First-principles data

## TbHfN<sub>2</sub>F (space group P3m1, No. 156)
r2SCAN results
volume of the unit cell (5 atoms): 64.80 Å³

## NaLiCuPS<sub>4</sub> (space group I-4, No. 82)
HSE06 results
volume of the unit cell (16 atoms): 317.6 Å³

## Ga2Al2SbPAs2 (space group C2)
PET-OMat-S (machine-learned potential) results
volume of the unit cell: 390.3 Å³
number of formula units Z: 2

## HfZrGe<sub>2</sub>Se<sub>8</sub> (space group C222, No. 21)
SevenNet-0 (machine-learned potential) results
remark: doubtful: it relaxed to a cell whose proportions differ from the given one's by over 8%
volume of the unit cell: 655.2 Å³
number of formula units Z: 2

## Nb<sub>3</sub>TaCo<sub>4</sub>Si<sub>4</sub> (space group Pmm2, No. 25)
PBEsol results
volume of the unit cell: 159.9 Å³
number of formula units Z: 1
volume per atom: 13.33 Å³

## Lu<sub>3</sub>Au<sub>5</sub> (space group P-62m, No. 189)
HSE06 results
volume of the unit cell: 170.5 Å³
number of atoms in the cell: 8

## Heusler FeCo<sub>2</sub>Ge (space group Fm-3m, No. 225)
PET-OMat-S (machine-learned potential) results
volume of the unit cell: 188.7 Å³
number of formula units Z: 4
volume per atom: 11.79 Å³

## UMgRh<sub>2</sub> (space group Fm-3m, No. 225)
r2SCAN results
volume of the unit cell (Z = 4): 283.5 Å³

## KNiAs (space group P4/nmm, No. 129)
r2SCAN+rVV10 results
volume of the unit cell (6 atoms): 128.0 Å³

## LiNbO3-type lithium metatantalate
r2SCAN results
volume of the unit cell (hexagonal axes): 315.3 Å³
number of atoms in the cell: 30
volume per atom: 10.51 Å³

## LiCd<sub>3</sub> (space group P6<sub>3</sub>/mmc, No. 194)
PBE results
volume of the unit cell (Z = 2): 160.8 Å³

## antifluorite dimagnesium plumbide
r2SCAN+D3 results
volume of the unit cell (12 atoms): 311.9 Å³